ZrMoHfCN2 (Cmcm) / PBEsol / unit cell volume: 270.8 Å³ / number of formula units Z: 4
Sn6Si3Ge (R3m) / PBE0 / unit cell volume (hexagonal axes): 864.1 Å³ / number of formula units Z: 3
IrRuTaMg (F-43m) / PET-OMAD-S (machine-learned potential) / volume of the unit cell: 239.1 Å³ / number of atoms in the cell: 16
AlInO3 (Cmc2_1) / rVV10 / unit-cell volume (Z = 4): 252.6 Å³
SnAu2BaSeS3 (P1) / PBEsol / unit cell volume: 208.8 Å³ / number of formula units Z: 1
Ga2Mn3CrHf6N2 (Ima2) / r2SCAN / volume of the conventional unit cell (Z = 4): 873.0 Å³
Cd2Zn6S6TeSe (Pm) / BLYP+D3 / unit cell volume: 368.2 Å³ / number of formula units Z: 1
TaW (I41/amd) / PBE / volume of the unit cell: 272.2 Å³ / number of formula units Z: 8